tetragonal BaZnSbF [P4/nmm] was studied in r2SCAN+rVV10, where its unit-cell volume equals 189.5 Å³ and its number of atoms in the cell equals 8.
Within r2SCAN, tetragonal CuAuGa [I4mm] is found to have a unit-cell volume (6 atoms) of 89.70 Å³ and a volume per atom of 14.95 Å³.
hexagonal Ba5PtGa5 [P-6m2] was studied in r2SCAN, where its unit-cell volume (11 atoms) equals 323.3 Å³.
Within r2SCAN, orthorhombic ZrNb2TaSi8 [C222] is found to have a unit-cell volume of 360.4 Å³ and a number of formula units Z of 2.
Within HSE06, hexagonal MoRuAl [P-6m2] is found to have a unit-cell volume (3 atoms) of 43.00 Å³.
Within r2SCANh, trigonal Y2ScN3 [P-3m1] is found to have a unit-cell volume (6 atoms) of 81.06 Å³ and a volume per atom of 13.51 Å³.
La5Pb3C [P63/mcm] was studied in PBEsol, where its unit-cell volume equals 534.2 Å³ and its number of formula units Z equals 2.
orthorhombic NaAgGe [Imm2] was studied in r2SCAN, where its unit-cell volume (Z = 4) equals 246.5 Å³ and its volume per atom equals 20.54 Å³.
rhombohedral Ni4Al7Se2 [R-3m] was studied in r2SCAN, where its unit-cell volume (hexagonal axes, Z = 6) equals 1287 Å³.
orthorhombic LiVPO4 [Cmcm] was studied in PBE+U, where its unit-cell volume equals 292.9 Å³, its number of atoms in the cell equals 28 and its volume per atom equals 10.46 Å³.
Within r2SCAN+rVV10, monoclinic Ag2AuSbTe3 [Cc] is found to have a unit-cell volume of 803.0 Å³ and a number of formula units Z of 4.
Within SCAN, rhombohedral ordered Sc0.2Ga0.4Al0.4N [R3m] is found to have a unit-cell volume (hexagonal axes) of 347.2 Å³ and a number of atoms in the cell of 30.
Within MACE-MPA-0 (machine-learned potential), triclinic CrPt7 [P-1] is found to have a unit-cell volume of 122.6 Å³, a number of formula units Z of 1 and a volume per atom of 15.33 Å³.
tetragonal Os5Sn2Si [I4/mmm] was studied in r2SCAN, where its unit-cell volume (Z = 2) equals 246.6 Å³.
Within PET-OMat-S (machine-learned potential), Fe6AlPN2 [I-42m] is found to have a unit-cell volume (20 atoms) of 204.5 Å³.
Within LDA, monoclinic NbAl5 [Cm] is found to have a unit-cell volume of 190.0 Å³ and a number of formula units Z of 2.